{"compound": "FeNi2Pt", "space_group": "I-4m2, tetragonal", "method": "PBEsol", "volume of the unit cell [Å³]": 95.28, "number of formula units Z": 2}
{"compound": "CdS4Zn3", "space_group": "R3m, rhombohedral", "method": "Stillinger-Weber (force field)", "volume of the unit cell (hexagonal axes) [Å³]": 503.1, "number of formula units Z": 3}
{"compound": "BSb", "space_group": "F-43m", "method": "SCAN", "volume of the unit cell [Å³]": 144.6, "number of formula units Z": 4}
{"compound": "Pb2Lu11Y11O36", "space_group": "Pm", "method": "r2SCAN", "volume of the unit cell (Z = 1) [Å³]": 878.4}
{"compound": "H2LiO2P", "space_group": "C2/m, monoclinic", "method": "r²SCAN+D4", "volume of the unit cell (Z = 4) [Å³]": 294.7, "volume per atom [Å³]": 12.28}
{"compound": "low cristobalite (O2Si)", "method": "BKS (force field)", "volume of the unit cell (12 atoms) [Å³]": 158.1}
{"compound": "SrCdSi", "space_group": "P63/mmc", "method": "optB86b-vdW", "volume of the unit cell [Å³]": 155.8, "number of formula units Z": 2, "volume per atom [Å³]": 25.97}
{"compound": "C15 Al2Yb", "method": "PBE", "volume of the unit cell [Å³]": 489.1, "number of atoms in the cell": 24, "volume per atom [Å³]": 20.38}
{"compound": "Ge2Nd2Zn15", "space_group": "R-3m, rhombohedral", "method": "r2SCAN", "volume of the unit cell (hexagonal axes) [Å³]": 930.8, "number of formula units Z": 3}
{"compound": "C2GaMn4Sn", "space_group": "P-6m2, hexagonal", "method": "r2SCAN", "volume of the unit cell (Z = 1) [Å³]": 99.44}
{"compound": "Na2Li2CaP2", "space_group": "R-3m", "method": "r2SCAN", "volume of the unit cell (hexagonal axes) [Å³]": 407.9, "number of atoms in the cell": 21, "volume per atom [Å³]": 19.42}
{"compound": "LaY", "space_group": "P3m1, trigonal", "method": "PBE", "volume of the unit cell (4 atoms) [Å³]": 139.0, "volume per atom [Å³]": 34.74}
{"compound": "GeN2Zn", "space_group": "R3m, rhombohedral", "method": "PET-OMAD-S (machine-learned potential)", "volume of the unit cell (hexagonal axes, 12 atoms) [Å³]": 138.0}
{"compound": "CaCr2O6", "space_group": "C2/m, monoclinic", "method": "r²SCAN+U", "volume of the unit cell (Z = 2) [Å³]": 210.2}
{"compound": "CsLiSe", "space_group": "P4/nmm, tetragonal", "method": "LDA", "volume of the unit cell [Å³]": 159.6, "number of formula units Z": 2}
{"compound": "Co2Zr", "space_group": "Fd-3m, cubic", "method": "PBEsol", "volume of the unit cell (24 atoms) [Å³]": 314.8}